First-principles data

At the HSE level, rubidium nickel indium chloride (RbNiInCl₆) (P312, no. 149) shows a calculated least direct gap of 5.00 eV.
According to HSE, C15 Fe₂Hf (Fd3̄m, no. 227) has a calculated band gap of 0.00 eV.